Calculated properties

With rVV10, we obtain for InGeTe3 in P-31m a unit cell volume of 329.8 Å³, a number of formula units Z of 2 and a volume per atom of 32.98 Å³.
Calculations on SmBiW2O9 in Pnma with B3LYP yield a unit cell volume (Z = 4) of 763.4 Å³.
Calculations on Ga in Cmcm with PBEsol yield a unit cell volume (4 atoms) of 72.61 Å³.
With MS1, we obtain for CGe2Si5 in P3m1 a volume of the unit cell of 148.1 Å³ and a number of formula units Z of 1.
Calculations on HgAsO3 in P63/mcm with r2SCAN+rVV10 yield a unit cell volume (Z = 4) of 311.0 Å³ and a volume per atom of 15.55 Å³.
With mBEEF, we obtain for BaAuO2 in C2/m a cell volume of 189.6 Å³, a number of atoms in the cell of 8 and a volume per atom of 23.69 Å³.
With r2SCAN+rVV10, we obtain for In11Te16 in P-4m2 a conventional cell volume (Z = 1) of 906.4 Å³.
With r2SCAN, we obtain for In4SbP3 in P-43m a unit cell volume of 223.5 Å³ and a number of formula units Z of 1.
Calculations on AlB2-type TaB2 in P6/mmm with PET-MAD-S 1.6 (machine-learned potential) yield a volume of the unit cell (Z = 1) of 27.37 Å³.
Calculations on RuPtAgAl3 in Amm2 with PBEsol yield a unit cell volume (12 atoms) of 175.9 Å³.
With r2SCAN, we obtain for SrMnO3 in Pnma a cell volume (20 atoms) of 250.2 Å³.
Calculations on Te2As2Se in C2/m with rVV10 yield a cell volume V of 278.9 Å³ and a number of atoms in the cell of 10.